DFT results

According to HSE06, a randomly mixed alloy of Ba$_{0.257}$Ca$_{0.743}$F$_2$ [Fm$\bar{3}$m] has a calculated band gap including spin-orbit coupling of 8.85 eV.

According to r2SCAN, In$_2$NiY [Cmcm] has a negative of the reaction energy for N$_2$ uptake of 4.91 eV per molecule and a first-step gravimetric N$_2$ capacity of 2.2 %.

According to r2SCAN, GeLaRh [Pnma] has a calculated energy gap of 0.00 eV.

According to r²SCAN with HSE06 band edges, a Mg contact on O-terminated diamond(110) (remark: this method failed its lab check) has a Schottky barrier height for electrons of 3.83 eV and a Schottky barrier height for holes of 1.47 eV.

According to r2SCAN, As$_2$CaCuPd [I$\bar{4}$m2] has a density of 6.54 g cm⁻³.

According to r²SCAN+rVV10, C$_7$H$_{14}$AgF$_3$O$_3$S$_4$Si [P2$_1$] has a ΔE$_{hull}$ of 321 meV per atom, a cohesive energy of 4.07 eV/atom and a density of 2.09 g cm⁻³.

According to r²SCAN+rVV10, SiS2 [P21/c] has an effective electron mass in the a direction of 0.29 m_e, an effective electron mass in the b direction of 1.6 m_e and an effective electron mass in the c direction of 14 m_e.

According to r²SCAN+rVV10, the (102) surface of Zn2TeSe [I-42d] (ending in Zn over Zn2Te2Se2, from the bulk band edges) has a surface electron affinity of 3.84 eV.

According to PBEsol, BiCa$_3$I$_2$MgP [Pm] has a mean atomic volume of 30.9 Å^3/atom.

At the r²SCANh level, half-Heusler ErPdSb shows an elastic stiffness coefficient c$_{33}$ of 163 GPa, an elastic stiffness coefficient c$_{44}$ of 56.7 GPa and an elastic stiffness coefficient c$_{66}$ of 56.7 GPa.

According to r2SCAN, LaNO$_2$Ti [I2$_1$2$_1$2$_1$] has a mean atomic volume of 12.3 Å^3/atom.

According to PBEsol, Ge$_3$S$_2$Se$_2$Sn [R3m] (P = 6 GPa) has a volume change of -8.928 %.

According to r2SCAN, ordered Ga$_{0.75}$Al$_{0.25}$N [P$\bar{4}$3m] (T/K = 300) has a cubic-to-harmonic force ratio in percent at classical thermal displacements of 13, a four-phonon percentage of the total scattering rate of heat-carrying phonons of 3 and a percentage of κ$_{lat}$ carried by phonon coherences of 1.

At the r²SCAN+rVV10 level, Bi$_2$GeS$_4$ [R$\bar{3}$m] shows a density of 6.05 g cm⁻³, a formation energy ΔE$_{cp}$ relative to the most competing phases of 68 meV per atom and a cohesive energy of 3.41 eV/atom.

At the PBEsol level, AsTe$_2$ [P$\bar{3}$m1] (remark: doubtful: the k-mesh, or the interpolation on it, may be too coarse) shows a DOS near E$_F$ (about ±0.2 eV) of 0.670 states/eV per atom and an average v$_F$ of 9.406 10⁵ m/s.

According to r²SCAN+rVV10, a (110)-oriented surface of As$_4$Ga$_2$MgSi [I$\bar{4}$2m] has a surface formation energy of 0.84 J/m^2.

According to mBEEF, GeIrTa [P$\bar{6}$m2] has a DOS near E$_F$ (about ±0.2 eV) of 0.253 states/eV per atom.

At the SevenNet-0 (machine-learned potential) level, GePtSiTi [Pm] shows a Θ$_D$ (elastic) of 253.2 K.

According to HSE06, a (11$\bar{2}$0)-oriented surface of Ba$_3$O$_9$TiWZn [P6$_3$mc] (outermost layer 2 O, subsurface O, from the bulk band edges) has a surface ionisation energy of 6.95 eV.

According to r²SCAN+rVV10, FeOTe [Pmma] has a Fermi-level DOS projected onto Fe 3d orbitals (per eV per Fe atom) of 1.35, a Fermi-level DOS projected onto O 2p orbitals (per eV per O atom) of 0.094, a Fermi-level DOS projected onto Te 5s orbitals (per eV per Te atom) of 0.023 and a Fermi-level DOS projected onto Te 5p orbitals (per eV per Te atom) of 0.23.

According to HSE06, Br$_6$In$_2$MgPb [R3] has a calculated energy gap of 3.47 eV.

At the r2SCAN level, DyINa$_2$O$_6$ [P2$_1$/c] shows a density of states effective mass for electrons of 0.91 m_e, an effective density of states for electrons at room temperature of 2.2e+19 cm^-3 and a splitting between the lowest and second-lowest conduction bands of 0.00 eV.

At the LDA level, tin at the rhodium position (Sn$_\text{Rh}$) in A15 Nb$_3$Rh (substitution level 1/8) shows a DOS near E$_F$ (about ±0.4 eV) of 0.930 states/eV per atom.

At the r2SCAN level, YTi2 [Cmcm] (remark: The state that began with all its spins parallel has lost its moments, and lies 20 meV per spin above this order in r2SCAN, which is far less than parallel spins do in the model. So its spins don't follow the model, and none of these values can be relied on) shows an average spin moment per Ti atom including induced moments of 0.85 Bohr magnetons.

According to HSE06, Rb2CrBr4 [I4/mmm] (on the lattice of Rb2CrCl4) has a lowest q = 0 optical phonon frequency ν$_{opt}$ (minus sign if imaginary) of 48.13 cm-1.

At the r2SCAN level, a (11$\bar{2}$0)-oriented surface of AlCNSi [P3m1] (9.3 Å slab) shows a surface ionisation energy of 5.38 eV.

According to r²SCAN+rVV10, Se$_2$Si [P2$_1$/c] (T/K = 300) has a median group velocity of heat-carrying phonons along the direction of highest thermal conductivity of 1.3 km/s and a median lifetime of heat-carrying phonons along the direction of highest thermal conductivity of 13 ps.

According to r2SCAN, a (010)-oriented surface of LaRh$_3$Si$_2$ [Imma] (outermost layer LaRh, subsurface Si) has a vacuum work function of 3.62 eV.

According to r2SCAN, Ba$_2$Pd$_6$PtSb [C2/m] has a Sb 5s orbital occupancy per atom of 1.6, a centre of gravity of the occupied Sb 5s states with respect to the Fermi energy of -10.11 eV, a Sb 5p orbital occupancy per atom of 3.4 and a centre of gravity of the occupied Sb 5p states with respect to the Fermi energy of -3.64 eV.

According to PET-OMat-S (machine-learned potential), Br$_2$Cl$_2$GeNa$_2$ [Cmmm] has a ΔE$_f$ of -1.42 eV/atom.

According to PBEsol, CdHgS$_6$Zn$_4$ [P3m1] has a m$_h$* (harmonic average over directions) of 0.453 m_e.

According to r²SCAN+U, Mn2(HPO3)F2 [Pnma, orthorhombic] has an O 2p orbital occupancy per atom of 5.1, a band center ε_2p − E$_{VBM}$ of occupied O states of -4.03 eV, a F 2p orbital occupancy per atom of 5.8 and a band center ε_2p − E$_{VBM}$ of occupied F states of -4.48 eV.